{"compound": "Cs2KTl3Cl6", "space_group": "C2/m", "method": "r2SCAN+rVV10", "m_e* along b [mₑ]": 0.54, "effective mass m_n* for electrons 8° away from the c axis [mₑ]": 0.93, "electron effective mass at 8° from the normal to the bc plane [mₑ]": 6.4}
{"compound": "LiZnGe", "space_group": "P63/mmc", "method": "DFT-r2SCAN", "density ρ [g/cm^3]": 5.001, "average nearest-neighbor distance ⟨d_NN⟩ [Å]": 2.607, "unit-cell edge length a [Å]": 4.265, "lattice parameter c [Å]": 6.111, "mean Li-site bond distance (CN = 12) [Å]": 2.898}
{"compound": "MnVO3", "space_group": "P-1", "system": "at 300 K", "method": "r2SCAN+U", "κ_lat [W/(m K)]": 8.0, "κ_lat without phonon-isotope scattering [W/(m K)]": 8.0, "lattice thermal conductivity at a grain size of 100 nm [W/(m K)]": 5.3, "thermal diffusivity of the lattice [mm²/s]": 2.7, "isochoric heat capacity Cv [MJ/(m³ K)]": 3.01, "heat-capacity-weighted anharmonic linewidth (% of frequency)": 2.3}
{"compound": "Mo5W4Zr", "space_group": "P4/mmm", "method": "DFT-r2SCAN", "450 nm reflectance [%]": 54, "550 nm reflectance [%]": 59, "633 nm reflectance [%]": 64, "650 nm reflectance [%]": 64}
{"compound": "NbBi3O7", "space_group": "P-1", "method": "DFT-r2SCAN", "modulus of elasticity in shear [GPa]": 49.0, "E [GPa]": 123, "transverse contraction ratio": 0.26, "density ρ [g/cm^3]": 8.43, "bulk modulus B [GPa]": 78.5, "universal anisotropy index (5G_V/G_R + K_V/K_R − 6)": 1.1}
{"compound": "P-phase NbNaO3", "method": "DFT-HSE06", "theoretical E_gap [eV]": 3.84, "measured": "band gap = 3.26 eV"}
{"compound": "NdTbO2CN2", "space_group": "P3m1", "method": "DFT-HSE06", "remark": "4f levels left out", "theoretical minimum vertical gap between the valence and conduction bands [eV]": 5.06}
{"compound": "WAlO4", "space_group": "Cmmm", "system": "(100) surface, 12.7 Å film", "method": "DFT-r2SCAN", "work function φ [eV]": 7.24}
{"compound": "TbPm3Cs4Se8", "space_group": "R-3m", "method": "r2SCAN+rVV10", "distance between the nearest terbium and selenium atoms [Å]": 2.91, "distance between the nearest promethium and selenium atoms [Å]": 2.95, "distance between the nearest cesium and selenium atoms [Å]": 3.57}
{"compound": "InGaSe2", "space_group": "Cc", "method": "DFT-r2SCAN", "remark": "doubtful", "effective mass of electrons [mₑ]": 0.26}
{"compound": "body-centered tetragonal In(001) on top of cubic NbN(100)", "method": "r2SCAN+rVV10", "work of separation [J/m2]": 1.15, "shortest film–substrate distance [Å]": 2.51, "Φ(In) − Φ(NbN) [eV]": 0.892}
{"compound": "In2PdNiZr2Mg2", "space_group": "P-4m2", "method": "DFT-r2SCAN", "formation energy per atom [eV per atom]": -0.34}
{"compound": "diamond-cubic Si", "system": "migration of the Br interstitial, singly positive", "method": "RPA+ on HSE06's orbitals", "remark": "The program warned of excitonic_instability at the lowest form or on the highest hop, so an electronic state may not be the lowest; At the highest saddle the closed shell isn't the lowest electronic state; If the spin changes on the way, to 2 unpaired electrons, the barrier in r2SCAN in the smaller cell could be as low as 1.60 eV; HSE06's gap at that k-point is only 0.20 eV in one structure, and the RPA is unsure at small gaps; The program warned of excitonic_instability; not checked against measurements", "ΔE_m for three-dimensional migration [eV]": 2.03}
{"compound": "Sn2HfS6", "space_group": "C2/m", "method": "MACE-MPA-0+D3(BJ) (machine-learned potential)", "compression modulus [GPa]": 46}
{"compound": "LaMgTiN3", "space_group": "Cmcm", "method": "DFT-r2SCAN", "magnetic moment per atom [μ_B/atom]": 0.00}
{"compound": "BaSiSe3", "space_group": "C2/m", "system": "(001) slab, 21.3 Å film", "method": "rev-vdW-DF2", "surface ionization potential (IP) [eV]": 5.12}
{"compound": "EuCmV2O8", "space_group": "I-4m2", "method": "DFT-HSE06", "theoretical minimum vertical gap between the valence and conduction bands [eV]": 3.07}
{"compound": "Pt4Mg7Ba3", "space_group": "C2/m", "method": "DFT-r2SCAN", "CIELAB lightness L*": 82, "a* (CIELAB colour)": -2, "b* coordinate in CIELAB colour space": 10, "C*": 10}
{"compound": "Al40O60 glass", "system": "interstitial Ca, mean over sites", "method": "DFT-r2SCAN", "remark": "the same calculation in HSE06 failed its lab check; a learned potential made the glass", "(1+/2+) CTL above the VBM [eV]": 3.89, "(0/1+) CTL above the VBM [eV]": 3.69, "(0/2+) CTL above the VBM [eV]": 3.79}
{"compound": "KPdPS4", "space_group": "P42/mnm", "method": "r2SCAN+rVV10", "centre of gravity of the occupied S 3p states with respect to the top of the valence band [eV]": -2.83}
{"compound": "IrNi9Ge2", "space_group": "P4/mmm", "method": "DFT-r2SCAN", "Ge 4p orbital occupancy per atom": 3.1, "band center ε_4p − E_F of occupied Ge states [eV]": -4.98}
{"compound": "V2Ca3O7", "space_group": "Cm", "method": "r2SCAN+U", "theoretical E_gap [eV]": 0.61}
{"compound": "HoD3-type TbH3", "method": "DFT-HSE06", "thermoelectric power of the undoped crystal at 300 K [uV/K]": 60, "thermoelectric power of the undoped crystal at 600 K [uV/K]": 37, "thermoelectric power of the undoped crystal at 900 K [uV/K]": 29}
{"compound": "β′-Mg9Si5", "method": "DFT-r2SCAN", "dω/dP of the highest-frequency phonon [cm-1/GPa]": 7.9, "Gruneisen parameter of the highest phonon mode": 1.42, "γ_min for phonon modes with ω ≥ 50 cm-1": -0.2, "B_0 [GPa]": 62}